Crystal, Symmetry, System, experiment, Functional, Result
TlBO3, "R-3c, no. 167", -, -, PBE, theoretical density 7.27 g/cm^3; decomposition energy (negative if stable) 3 meV atom⁻¹; cohesive energy 5.05 eV per atom
fluorite CdF2, -, on the lattice of HgF2, unstrained CdF2 (Fm-3m): bulk modulus 106 GPa, PET-OMAD-S (machine-learned potential), compression modulus 71 GPa
ordered K0.5Li0.5N3, "I222, no. 23", -, -, r2SCAN, theoretical density 1.82 g/cm^3; decomposition energy (negative if stable) 67 meV atom⁻¹; cohesive energy 4.03 eV per atom
Y2C, R-3m, "-3% biaxial strain in the (0001) plane, other dimensions held", -, PET-MAD-S 1.6 (machine-learned potential), strain energy Es 22.09 meV atom⁻¹; avg. in-plane stress (+ = tension) -5.491 GPa